Computed values

## Fe3 Ir1 Rh1 [Cmcm]
DFT (r2SCAN) results
local magnetic moment on Rh: 1.11 μ_B
local magnetic moment on Ir: 0.98 μ_B

## Fe2 Ni9 Sn1 [P4/mmm]
DFT (r2SCAN) results
local magnetic moment on Fe: 3.22 μ_B

## La5Sn3Se [P63/mcm]
DFT (r2SCAN) results
local magnetic moment on Sn: -0.05 μ_B

## Rb3ScU2S6 [C2/m]
r2SCAN+rVV10 results
local magnetic moment on Sc: 0.13 μ_B
local magnetic moment on U: 2.52 μ_B

## K1 O8 S2 Tc1 [R-3]
DFT (r2SCAN) results
local magnetic moment on Tc: 1.23 μ_B

## Ba2 Ga1 Pd2 [R-3m]
r2SCAN+rVV10 results
local magnetic moment on Ba: 0.05 μ_B

## Ge4 La2 Ni3 Rh1 [P-4m2]
DFT (r2SCAN) results
local magnetic moment on Rh: 0.20 μ_B

## Ag2 Br9 Rb3 V1 [P-3m1]
r2SCAN+U+rVV10 results
local magnetic moment on Ag: 0.16 μ_B
local magnetic moment on V: 1.90 μ_B

## Fe1 Pd13 [C2/m]
DFT (r2SCAN) results
local magnetic moment on Fe: 3.54 μ_B

## Br5 Cs3 Ni1 [C2/m]
r2SCAN+U+rVV10 results
local magnetic moment on Ni: 1.67 μ_B

## Y2Ti2Fe15 [R-3m]
DFT (r2SCAN) results
local magnetic moment on Y: -0.40 μ_B
local magnetic moment on Ti: -1.19 μ_B

## Y12Co6Pd [Im-3]
DFT (r2SCAN) results
local magnetic moment on Y: -0.12 μ_B
local magnetic moment on Co: 0.86 μ_B
local magnetic moment on Pd: -0.03 μ_B